When orthorhombic LiFePO₄ (Pnma) (element: Li) is calculated with HSE, the mean voltage for removing all the Li, by HSE06 is 3.18 V.